First-principles data

crystal; symmetry; case; functional; remark; result
Zr3Rh2Zn intermetallic; P4/mmm, No. 123; -; r2SCAN; -; "CIE L* 80; a* value -1; color parameter b* 14; CIELAB chroma 14"
magnesium gallium germanide (Mg8Ga2Ge); C2/m, No. 12; -; r2SCAN; -; "volume-normalized absorption cross section of a small nanosphere in water (400–700 nm) 8.8 μm²/μm³; volume-normalized absorption cross section of a small nanosphere in water (700–1350 nm) 3.2 μm²/μm³"
LaTa3O9; P21/m; La vacancy; HSE06; By its imaginary polar vibration the perfect crystal would distort at 0 K, and these numbers are for the undistorted form; "(+1/0) donor level below the conduction band 3.78 eV; (0/-1) acceptor level below the conduction band 3.77 eV; (-1/-3) transition level above the valence band 1.02 eV; (-1/-3) transition level below the conduction band 3.63 eV"
Ag3Au4Ga intermetallic; Immm, No. 71; -; r2SCAN; -; worst-axis resistivity scaling figure of merit ρ0 × λ 12.3 ×10⁻¹⁶ Ω m²
Hf2ZrS4Te2; P3m1, No. 156; -; HSE06+D3(BJ); -; mean atomic volume 23.5 Å^3/atom
BaZrO3; I4/mcm; Nb on Zr's site; r²SCAN with HSE06 band edges; further charges may be stable; "unpaired-spin count for q = +1 0.00; unpaired-spin count for q = 0 1"
Hf3Ti4Bi2; C2/m; -; r2SCAN; -; "mean Bader effective charge QB of Hf 0.13 e; mean Bader effective charge QB of Ti 0.57 e; mean Bader effective charge QB of Bi -1.34 e"
Fe2Rh7Pt2 intermetallic; P-1, No. 2; -; r2SCAN; -; magnitude of the Fe spin magnetic moment with spin-orbit coupling 3.37 μB
La2CuIn8; P4/mmm; -; r2SCAN; -; "Vzz at the La nucleus 0.84 ×10²¹ V/m²; η of the EFG at La 0.00; modulus of the lanthanum nuclear quadrupole coupling e²Qq/h 4.19 MHz; highest nuclear quadrupole resonance frequency of lanthanum 0.898 MHz; Vzz at the Cu nucleus -0.54 ×10²¹ V/m²; η of the EFG at Cu 0.00"
Ca6Al7O16 (C12A7:e-); I-43d, No. 220; O 1s XPS peak, reference: IrO2, in space group 136; r2SCAN; -; "binding energy EB (EF = 0) 532.05 eV; XPS binding energy shift 2.05 eV; initial-state CLS 0.49 eV; core-hole screening contribution to the binding energy shift 1.56 eV"
Cs2Co(CO3)2; C2/m; -; r²SCAN+U+rVV10; -; "hole mass along the b-axis 2.3 m_e; hole effective mass at 2° from the a axis 9.2 m_e"
cadmium beryllium selenide (Cd4BeSe5); I-4, No. 82; point defect Se_i, under the most favorable growth conditions for the defect; r²SCAN+rVV10 with HSE06 band edges; -; defect formation energy at mid-gap 1.86 eV
CaMgZnF6; P-31c; neutral F vacancy, F-rich; r2SCAN; -; defect formation energy 6.41 eV
Hf2NiCu3Ga2 intermetallic; P3m1, No. 156; -; r2SCAN; -; "elastic shear modulus 73.7 GPa; modulus of elasticity 191 GPa; Poisson's ratio 0.29; D_calc 10.6 g/cc; bulk modulus (K) 154 GPa; elastic anisotropy index Aᵁ 0.18"
potassium thorium tin sulfide (K2ThSnS4); P2/m, No. 10; -; r²SCAN+rVV10; -; "minimum Th–S interatomic distance 2.75 Å; minimum Sn–S interatomic distance 2.92 Å; minimum K–S interatomic distance 3.14 Å"
MnTe6O13; R-3, No. 148; -; r²SCAN+U; -; "energy above the convex hull 0.0 meV atom⁻¹; D_calc 5.77 g/cc; formation energy E_f calculated with spin–orbit coupling (SOC) -1.253 eV/atom"